Calculated properties

rhombohedral Cd5Hg3S7Se (R3m) by DFT (PBE) -> volume of the conventional unit cell (hexagonal axes) 1291 Å³, number of formula units Z 3, volume per atom 26.89 Å³
ScPtSi (Pnma) by DFT (r2SCAN) -> cell volume V 198.8 Å³, number of formula units Z 4
triclinic VPO2F6 (P1) by r2SCAN+rVV10 -> conventional cell volume 121.7 Å³, number of formula units Z 1
monoclinic HgAuSCl (P2_1/m) by r2SCAN+D3 -> unit cell volume (8 atoms) 206.8 Å³
double perovskite Ca2MgIrO6 by DFT (r2SCAN) -> cell volume V (Z = 2) 228.6 Å³
monoclinic VFeP2S6 (C2) by rVV10 -> unit-cell volume (20 atoms) 390.0 Å³, volume per atom 19.50 Å³
Ta4Ni (Fmmm) by EAM (force field) -> cell volume V 327.5 Å³, number of formula units Z 4
rhombohedral BaPtGe2 (R-3m) by DFT (PBEsol) -> volume of the unit cell (hexagonal axes, 12 atoms) 275.8 Å³, volume per atom 22.98 Å³
rhombohedral MgLa2ZrO6 (R-3) by DFT (r2SCAN) -> unit-cell volume (hexagonal axes) 394.7 Å³, number of formula units Z 3
tetragonal Bi2Mn2O7 (I-42d) by DFT (r2SCAN) -> volume of the conventional unit cell (44 atoms) 524.9 Å³
tetragonal CuZr2 by DFT (PBEsol) -> unit cell volume (Z = 2) 112.1 Å³
monoclinic ScAgSe2 (C2/m) by DFT (r2SCAN) -> cell volume V 379.1 Å³, number of atoms in the cell 16